Compound; Symmetry; Method; Calculated onset above band gap [eV]; Onset of direct absorption at 10 per μm [eV]; Direct absorption at 589 nm [per μm]; Efficiency of an ideal solar cell 0.5 μm thick by direct absorption [%]
CuC3N7H4; P-1; r2SCAN+rVV10 shifted to the HSE06 gap; 0.13; 2.64; 0.00; 9.6
AgSnSbS4; Imma; r2SCAN shifted to the HSE06 gap; 1.12; 1.73; 7.4; 4.1
BaSnO2; P21/c; r2SCAN shifted to the HSE06 gap; 0.05; 3.03; 0.00; 16.5
Cu2O(AsO4); Pc; r2SCAN shifted to the HSE06 gap; 0.08; 1.38; 41; 31.2